MACE-MPA-0 (machine-learned potential) gives ZrGe3O8 (Pm) a volume of the unit cell of 178.4 Å³ and a number of formula units Z of 1.